## SeI2O6 in C2/c
r2SCAN+rVV10 results
cell volume V (36 atoms): 601.2 Å³

## Li (lithium metal) in Fm-3m
PET-MAD-S 1.6 (machine-learned potential) results
cell volume V: 83.83 Å³
number of atoms in the cell: 4
volume per atom: 20.96 Å³

## calcium magnesium sulfide (Ca5MgS6) in C2/m
GGA-PBEsol results
cell volume V (Z = 2): 518.1 Å³

## W2ReS5Te in Cm
r2SCAN+D3(BJ) results
cell volume V (18 atoms): 348.0 Å³
volume per atom: 19.34 Å³

## lanthanum aluminum selenide (LaAlSe2) in Pmn21
HSE results
cell volume V (8 atoms): 193.8 Å³

## MoWPt6Ge8 in R3
GGA-PBEsol results
cell volume V (hexagonal axes): 739.6 Å³
number of atoms in the cell: 48

## YInB2N4 in Cm
r²SCAN results
cell volume V: 198.7 Å³
number of atoms in the cell: 16

## cadmium mercury selenide (CdHgSe2) in P-4m2
r²SCAN results
cell volume V: 234.4 Å³
number of formula units Z: 2
volume per atom: 29.29 Å³

## lanthanum lutetium tantalum oxide (LaLuTa2O8) in P2
GGA-PBEsol results
cell volume V: 152.5 Å³
number of atoms in the cell: 12

## CsVOBr4 in C2
GGA-PBEsol results
cell volume V (14 atoms): 428.7 Å³
volume per atom: 30.62 Å³

## HfGa5 intermetallic in Cmmm
GGA-PBEsol results
cell volume V (Z = 2): 202.7 Å³

## Hg2SSe in P3m1
GGA-PBEsol results
cell volume V: 108.6 Å³
number of formula units Z: 1

## lithium platinum germanide (LiPt2Ge) in Fm-3m
r²SCAN results
cell volume V (16 atoms): 221.6 Å³
volume per atom: 13.85 Å³

## PtNiCu2 intermetallic in P4mm
r²SCAN results
remark: doubtful
cell volume V: 49.13 Å³
number of formula units Z: 1

## Rb4AgSnBi2 intermetallic in Pma2
r2SCAN+rVV10 results
cell volume V: 645.9 Å³
number of atoms in the cell: 16

## silver zinc indium selenide (AgZn2InSe4) in Fmm2
GGA-PBEsol results
cell volume V (32 atoms): 789.7 Å³

## tetragonal perovskite strontium hafnate
optB88-vdW results
cell volume V (20 atoms): 274.3 Å³

## beryllium copper arsenide (BeCuAs) in R-3m
r²SCAN results
cell volume V (hexagonal axes, 18 atoms): 253.8 Å³

## lithium lead silicide (Li6PbSi) in P3m1
GGA-PBEsol results
cell volume V (Z = 1): 134.6 Å³
volume per atom: 16.82 Å³

## ZnAlNSe in R3m
r²SCAN results
cell volume V (hexagonal axes): 186.8 Å³
number of atoms in the cell: 12

## Y2HfSiO7 in Cm
MACE-MPA-0 (machine-learned potential) results
cell volume V (22 atoms): 328.1 Å³

## K2Pt3Bi3 in P63/mcm
GGA-PBEsol results
cell volume V (16 atoms): 555.0 Å³

## TeAsCl in P3m1
r2SCAN+D3(BJ) results
cell volume V (Z = 1): 80.17 Å³
volume per atom: 26.72 Å³

## Eu3Dy2Si3 in P63/mcm
r²SCAN results
cell volume V (Z = 2): 431.0 Å³
volume per atom: 26.94 Å³